{"compound": "Sr3P6O6N8", "space_group": "P-3", "system": "1s core orbital of oxygen, reference: IrO2, in space group 136", "method": "r2SCAN", "binding energy relative to the valence band maximum [eV]": 530.02, "XPS binding energy shift [eV]": 0.02, "initial-state shift [eV]": -2.44, "final-state relaxation component of ΔBE [eV]": 2.46}
{"compound": "SrCu2O3", "space_group": "Cmmm", "system": "1s core orbital of oxygen, reference: IrO2, in space group 136", "method": "r2SCAN", "binding energy relative to the valence band maximum [eV]": 528.71, "XPS binding energy shift [eV]": -1.29, "initial-state shift [eV]": -2.09, "final-state relaxation component of ΔBE [eV]": 0.80}
{"compound": "MgAl2O4 spinel", "space_group": "Fd-3m", "system": "Mg 2p3/2 core level", "method": "HSE06", "binding energy relative to the valence band maximum [eV]": 46.47}
{"compound": "La2NiO4", "space_group": "I4/mmm", "system": "1s core orbital of oxygen, reference: IrO2, in space group 136", "method": "r2SCAN", "binding energy relative to the valence band maximum [eV]": 529.27, "XPS binding energy shift [eV]": -0.73, "initial-state shift [eV]": -1.82, "final-state relaxation component of ΔBE [eV]": 1.09}
{"compound": "GaAl3Sb4", "space_group": "P-43m", "system": "2p3/2 core orbital of aluminum", "method": "HSE06", "binding energy relative to the valence band maximum [eV]": 72.95}
{"compound": "orthorhombic SiS2", "space_group": "Ibam", "system": "2p3/2 core orbital of sulfur", "method": "HSE06", "binding energy relative to the valence band maximum [eV]": 160.78}
{"compound": "Ni4Nb2O9", "space_group": "Pbcn", "system": "O 1s core level", "method": "HSE06", "binding energy relative to the valence band maximum [eV]": 527.34}
{"compound": "Bi2Fe4O9", "space_group": "Pbam", "system": "Fe 2p3/2 core level", "method": "HSE06", "binding energy relative to the valence band maximum [eV]": 706.93}